According to r2SCAN+U, CaCoF4 (space group I4/mcm) has an electron effective mass in the ab plane of 2.6 m_0 and an electron effective mass me* along the c direction of 4.1 m_0.
According to r²SCAN, the rubidium magnesium hydride Rb₄MgH₆ (space group P4/mnc) has an electron effective mass in the ab plane of 0.54 m_0 and an electron effective mass me* along the c direction of 0.49 m_0.
According to r²SCAN, the lanthanum indium sulfide LaInS₃ (space group Pnma) has an effective electron mass in the b direction of 0.36 m_0, an electron effective mass along a of 0.91 m_0 and an electron effective mass me* along the c direction of 0.92 m_0.
According to r²SCAN, the barium praseodymium protactinium oxide Ba₂PrPaO₆ (space group P2₁/c) has a mn* at 15° to the bc-plane normal of 23 m_0.
At the r2SCAN+U+rVV10 level, Cr₂O₂BrF (space group Pmm2) shows an effective electron mass in the b direction of 1.1 m_0, an electron effective mass along a of 2.4 m_0 and an electron effective mass me* along the c direction of 9.0 m_0.
According to r2SCAN+U+rVV10, the cesium titanium chloride CsTi₂Cl₇ (space group P2₁/m) has an electron effective mass me* along the c direction of 7.8 m_0.
At the r2SCAN+rVV10 level, C₁₃H₅F₅O₂ (space group P2₁) shows an electron effective mass at 2° from the a axis of 10 m_0 and an effective electron mass in the b direction of 12 m_0.
According to r2SCAN+U, Sr2CoGaO5 (space group Cmc21) has an electron effective mass along a of 8.7 m_0.
According to r2SCAN+rVV10, the rubidium magnesium bismuth antimonide Rb₂Mg₂BiSb (space group P4mm) has an electron effective mass in the ab plane of 0.13 m_0 and an electron effective mass me* along the c direction of 0.15 m_0.
According to r2SCAN+U, β-sodium titanium pyrophosphate has an electron effective mass at 8° from the a axis of 20 m_0, an effective electron mass in the b direction of 27 m_0 and an electron effective mass me* at 8° from the (001) normal of 28 m_0.
According to r2SCAN+rVV10, hafnium pentatelluride (space group Cm) has an effective electron mass in the b direction of 0.10 m_0, an electron effective mass along a of 0.13 m_0 and an effective mass of electrons along the ab-plane normal of 1.1 m_0.
At the r2SCAN+rVV10 level, C₁₁H₁₂O₄ (space group P1̄) shows an electron effective mass me* at 20° from the (001) normal of 6.0 m_0, an electron effective mass along an axis tilted 8 degrees from [11̄0] of 16 m_0 and an electron effective mass along an axis tilted 21 degrees from [111̄] of 39 m_0.